Calculated properties

LiDyS2 (R-3m); r2SCAN shifted to the HSE06 gap; real part of the refractive index at 589 nm with the electric field perpendicular to c 2.47; index of refraction along c at a wavelength of 589 nm 2.35
LiAgPuS3 (P2_1/m); r2SCAN shifted to the HSE06 gap; n(589 nm) at 16° from the a axis 2.53; refractive index along the b axis at 589 nm 2.62; principal refractive index at 589 nm (axis inclined 11° to c) 3.07
Zn6VO4(PO4)3 (P1); r2SCAN shifted to the HSE06 gap; principal refractive index at 589 nm (axis inclined 52° to c) 1.71; n(589 nm) at 42° from the b axis 1.73; n(589 nm) at 44° from the a axis 1.76
Ni2(O3)(SO4) (Pmn2_1); r2SCAN+U shifted to the HSE06 gap; na(589 nm) 1.99; refractive index along the b axis at 589 nm 1.83; index of refraction along c at a wavelength of 589 nm 1.86